Simulation summary

β-GaNaO2, F(O), 4a site at x = 0.04, y = 0.59, z = 0.36, growth conditions giving the lowest defect formation energy by r2SCAN with HSE06 band edges -> formation energy at the VBM for charge state +1 -2.26 eV, formation energy at the VBM for charge state -1 6.37 eV
cation-ordered rock-salt NbLi3O4, V(Li), in the growth environment that most promotes this defect by r2SCAN with HSE06 band edges -> formation energy at the VBM for charge state +2 0.76 eV, formation energy at the VBM for charge state 0 2.16 eV, formation energy at the VBM for charge state -1 3.33 eV
InSiTe (space group R-3m), Se on Te's site, in the growth that favours it most by r2SCAN+rVV10 with HSE06 band edges (remark: Its formation energy is below zero at every Fermi level, so either the crystal takes up this defect in bulk, or a competing phase that would limit it isn't listed) -> formation energy at the VBM for charge state 0 -0.17 eV
CdHgSeS (space group R3m), Li(Cd), in the growth environment that most promotes this defect by r2SCAN+rVV10 with HSE06 band edges -> formation energy at the VBM for charge state 0 0.63 eV, formation energy at the VBM for charge state -1 0.66 eV
HgNa4P2 (space group R-3m), Hg(i), in the growth environment that most promotes this defect by r2SCAN+rVV10 with HSE06 band edges -> formation energy at the VBM for charge state +2 0.17 eV, formation energy at the VBM for charge state +1 0.52 eV, formation energy at the VBM for charge state 0 0.60 eV
Ca2SiSe4 (space group Pnma), F on Se's site, site 4c at 0.41 0.25 0.25, in the growth that favours it most by r2SCAN+rVV10 with HSE06 band edges (remark: further charges may be stable) -> formation energy at the VBM for charge state +1 -0.15 eV, formation energy at the VBM for charge state 0 1.94 eV, formation energy at the VBM for charge state -1 3.87 eV
Sn2HgMgP4 (space group I-4), O(P), in the growth environment that most promotes this defect by r2SCAN+rVV10 with HSE06 band edges -> formation energy at the VBM for charge state +1 1.86 eV, formation energy at the VBM for charge state -1 3.95 eV
Tb3WO9B (space group P63), V(B), in the growth environment that most promotes this defect by r2SCAN with HSE06 band edges (remark: further charges may be stable) -> formation energy at the VBM for charge state -3 11.02 eV